Simulation summary

Sr2Si (Pnma) by PET-OMAD-S (machine-learned potential) -> unit cell volume (Z = 4) 383.1 Å³
orthorhombic ZnCd₂S₂Se (Imm2, No. 44) by SCAN+rVV10 -> unit-cell volume 288.1 Å³, number of atoms in the cell 12, volume per atom 24.01 Å³
GeSi4H2 (Cmcm) by r2SCAN+D4 -> unit cell volume 497.8 Å³, number of atoms in the cell 28
tetragonal VNb₄N₅ (I4/mmm, No. 139) by r²SCAN (remark: doubtful) -> unit cell volume (20 atoms) 209.2 Å³
Rh3Al4 (R-3m) by r²SCAN -> volume of the conventional unit cell (hexagonal axes) 306.6 Å³, number of atoms in the cell 21
rhombohedral CaSrSTe (R3m, No. 160) by SevenNet-0 (machine-learned potential) -> cell volume V (hexagonal axes) 364.5 Å³, number of formula units Z 3, volume per atom 30.38 Å³
HfPtPdCu (I-4m2) by optB88-vdW -> conventional cell volume (8 atoms) 125.8 Å³
orthorhombic Nb₂TaTi₃GeSi₂ (Amm2, No. 38) by GGA-PBEsol -> unit cell volume 282.2 Å³, number of atoms in the cell 18
L10 NiFe (P4/mmm, No. 123) by GGA-PBEsol -> unit cell volume (2 atoms) 21.51 Å³, volume per atom 10.76 Å³
hexagonal AlNiHf₆Sb (P-62c, No. 190) by r²SCAN -> unit-cell volume (18 atoms) 359.3 Å³, volume per atom 19.96 Å³
LiCa4Ni (C2/c) by r2SCAN+rVV10 -> unit-cell volume (24 atoms) 748.6 Å³
cubic PtMg (Pm-3m, No. 221) by GGA-PBE -> conventional cell volume (2 atoms) 32.18 Å³